A missing Bi atom (VBi) in Bi1 Ga1 Ir2 S6 [P21/m] (growth conditions most conducive to defect formation) was studied in r2SCAN with HSE06 band edges (remark: further charges may be stable), where its formation energy with the Fermi level at midgap equals 0.95 eV.
A missing F atom (VF) in Ba1 F5 Ga1 [P212121] (at (0.12, 0.65, 0.17) on Wyckoff site 4a, growth optimized to form this defect) was studied in r2SCAN with HSE06 band edges (remark: further charges may be stable), where its formation energy with the Fermi level at midgap equals -0.46 eV.
A Hg-on-Mg antisite defect (HgMg) in Hg1 Mg1 P4 Sn2 [I-4] (growth conditions most conducive to defect formation) was studied in r2SCAN+rVV10 with HSE06 band edges, where its formation energy with the Fermi level at midgap equals 0.16 eV.
Within r2SCAN+rVV10 with HSE06 band edges, interstitial F (F_i) in Ba1 F12 Sb2 [P-1] (growth conditions most conducive to defect formation) is found to have a formation energy with the Fermi level at midgap of 1.77 eV.